Simulation summary

Q: What does r2SCAN+rVV10 give for YRhSn [#189]?
A: The volume of the conventional unit cell is 186.3 Å³ and the number of formula units Z is 3.

Q: What does r2SCAN give for Nb<sub>2</sub>WAl [#123]?
A: The volume of the conventional unit cell (Z = 1) is 67.57 Å³.

Q: What does r2SCAN give for Ag<sub>4</sub>CdFe<sub>2</sub>SnO<sub>8</sub> [#1]?
A: The volume of the conventional unit cell is 434.2 Å³ and the number of formula units Z is 2.

Task: estimate the MACE-MPA-0 (machine-learned potential) result for ScGe<sub>3</sub>O<sub>6</sub>H<sub>3</sub> [#160].
Answer: volume of the conventional unit cell (hexagonal axes) 550.4 Å³ and number of formula units Z 3

Task: estimate the r2SCAN result for HgTiTe<sub>2</sub> [#194].
Answer: volume of the conventional unit cell 237.6 Å³ and number of atoms in the cell 8

Q: What does SevenNet-0 (machine-learned potential) give for La<sub>2</sub>Cr<sub>2</sub>CSi<sub>2</sub> [#139]?
A: The volume of the conventional unit cell is 264.9 Å³ and the number of atoms in the cell is 14.

Task: estimate the PBEsol result for SrRuCoAs<sub>2</sub> [#119].
Answer: volume of the conventional unit cell (10 atoms) 184.5 Å³

Q: What does r2SCAN+U give for CrP4O12 [C2/c]?
A: The volume of the conventional unit cell (Z = 4) is 831.0 Å³.

Task: estimate the OFR2 result for Rb<sub>2</sub>TeCl<sub>4</sub>Br<sub>2</sub> [#139].
Answer: volume of the conventional unit cell 547.8 Å³ and number of atoms in the cell 18

Q: What does r2SCAN give for NbNi3 [P63/mmc]?
A: The volume of the conventional unit cell is 96.24 Å³ and the number of atoms in the cell is 8.

Task: estimate the r2SCAN result for Ca<sub>2</sub>MnBiO<sub>6</sub> [#12].
Answer: volume of the conventional unit cell (Z = 2) 249.0 Å³

Task: estimate the r2SCAN result for ZrCoGe [#62].
Answer: volume of the conventional unit cell (12 atoms) 184.0 Å³ and volume per atom 15.34 Å³

Task: estimate the r2SCAN result for LaAlOTe<sub>2</sub> [#29].
Answer: volume of the conventional unit cell 513.1 Å³, number of formula units Z 4 and volume per atom 25.66 Å³

Task: estimate the r2SCAN result for Ba2AcSbO6 [R-3].
Answer: volume of the conventional unit cell (hexagonal axes) 503.4 Å³, number of formula units Z 3 and volume per atom 16.78 Å³

Q: What does PBE0 give for Cs3K2Sr2Ta2O8F3 [C2/m]?
A: The volume of the conventional unit cell (40 atoms) is 951.6 Å³.

Q: What does PET-OMAD-S+D3(BJ) (machine-learned potential) give for Sc5AuS8 [F-43m]?
A: The volume of the conventional unit cell is 1150 Å³ and the number of formula units Z is 4.

Q: What does r2SCAN give for LiIrS<sub>2</sub> [#164]?
A: The volume of the conventional unit cell (Z = 1) is 63.52 Å³.

Q: What does r2SCAN give for Y<sub>2</sub>AuAg<sub>3</sub> [#99]?
A: The volume of the conventional unit cell is 126.8 Å³ and the number of atoms in the cell is 6.

Q: What does TM give for KLiCdO<sub>2</sub> [#156]?
A: The volume of the conventional unit cell (5 atoms) is 72.48 Å³.

Q: What does PBE give for AuPb2Sn2 [Aea2]?
A: The volume of the conventional unit cell is 567.4 Å³ and the number of atoms in the cell is 20.

Q: What does vdW-DF3-opt1 give for C<sub>14</sub>H<sub>9</sub>I [#62]?
A: The volume of the conventional unit cell is 1025 Å³ and the number of atoms in the cell is 96.

Task: estimate the r2SCAN result for GaAl2In2BAs6 [Cm].
Answer: volume of the conventional unit cell (Z = 2) 548.3 Å³ and volume per atom 22.85 Å³

Task: estimate the PET-OMAD-S (machine-learned potential) result for InGa4N3As2 [R3m].
Answer: volume of the conventional unit cell (hexagonal axes) 489.9 Å³, number of atoms in the cell 30 and volume per atom 16.33 Å³

Task: estimate the r2SCAN result for La<sub>3</sub>YN<sub>4</sub> [#123].
Answer: volume of the conventional unit cell 142.0 Å³ and number of atoms in the cell 8

Q: What does PBEsol give for Cs<sub>2</sub>MgCdBr<sub>6</sub> [#164]?
A: The volume of the conventional unit cell is 328.4 Å³ and the number of formula units Z is 1.

Task: estimate the r2SCAN result for ScRh<sub>4</sub>Si<sub>2</sub> [#62].
Answer: volume of the conventional unit cell 393.4 Å³ and number of formula units Z 4

Q: What does r2SCAN give for BaAg<sub>5</sub>In<sub>2</sub> [#71]?
A: The volume of the conventional unit cell is 381.3 Å³ and the number of atoms in the cell is 16.

Task: estimate the PET-OMAD-S (machine-learned potential) result for HfCuAl [#71].
Answer: volume of the conventional unit cell 192.3 Å³ and number of atoms in the cell 12

Task: estimate the optB88-vdW result for WZrTe<sub>4</sub> [#187].
Answer: volume of the conventional unit cell (6 atoms) 177.5 Å³ and volume per atom 29.59 Å³

Task: estimate the PBE+U+D4 result for Rb<sub>2</sub>AuCuO<sub>2</sub> [#12].
Answer: volume of the conventional unit cell (Z = 2) 309.8 Å³

Task: estimate the r2SCAN result for Fe2GaB2 [I41/amd].
Answer: volume of the conventional unit cell (20 atoms) 182.8 Å³ and volume per atom 9.140 Å³

Task: estimate the non-SCC DFTB+LJ (tight binding) result for C<sub>7</sub>Si [#156].
Answer: volume of the conventional unit cell (Z = 1) 57.64 Å³